DFT results

Calculations on Y₄Ni₂Ga₅ (space group P2/m, monoclinic) with r2SCAN yield an unscreened plasma frequency of 3.99 eV, a Fermi-surface rms average of vF of 4.45 ×10⁵ m/s, a bulk resistivity × electron mean free path of 14.9 ×10⁻¹⁶ Ω m², a smallest intraband plasma frequency of 2.91 eV, a maximum plasma frequency of 5.40 eV and a ρ × λ (best axis) of 8.97 ×10⁻¹⁶ Ω m².
With r2SCAN, we obtain for Y₂ScMg₈ (space group C2/m, monoclinic) an unscreened plasma frequency of 3.02 eV, a Fermi-surface rms average of vF of 3.92 ×10⁵ m/s, a bulk resistivity × electron mean free path of 23.0 ×10⁻¹⁶ Ω m², a smallest intraband plasma frequency of 2.71 eV, a maximum plasma frequency of 3.22 eV and a ρ × λ (best axis) of 20.7 ×10⁻¹⁶ Ω m².